{"compound": "YSc2Mg", "space_group": "Immm", "method": "r²SCAN", "per-atom electron population of the occupied Y(4d) states": 2.4, "centre of gravity of the occupied Y 4d states with respect to the Fermi energy [eV]": -0.99, "per-atom electron population of the occupied Sc(3d) states": 1.8, "centre of gravity of the occupied Sc 3d states with respect to the Fermi energy [eV]": -0.75}